Within DFT-r2SCAN, MoSi2-type Hf₂Cu (space group I4/mmm, No. 139) is found to have a ħΩ_p of 3.5 eV, a ⟨v_F²⟩^(1/2) of 0.43 ×10⁶ m/s, a logarithmic average phonon frequency ω_log of 11 meV, a root-mean-square phonon energy ħω_2 weighted by electron–phonon coupling of 13 meV, an Eliashberg function moment 2∫ω α²F(ω) dω of 55 meV² and a median phonon energy weighted by α²F(ω)/ω of 11 meV.
YZnSn (space group P6₃/mmc, No. 194) was studied in PBEsol with spin–orbit coupling, where its ħΩ_p equals 2.6 eV, its ⟨v_F²⟩^(1/2) equals 0.58 ×10⁶ m/s, its logarithmic average phonon frequency ω_log equals 14 meV, its root-mean-square phonon energy ħω_2 weighted by electron–phonon coupling equals 17 meV, its Eliashberg function moment 2∫ω α²F(ω) dω equals 35 meV² and its median phonon energy weighted by α²F(ω)/ω equals 16 meV.
Within DFT-r2SCAN, HfGa₂ (space group I4₁/amd, No. 141) is found to have a plasma frequency along the a axis of 4.5 eV and a plasma frequency ω_p along c of 3.5 eV.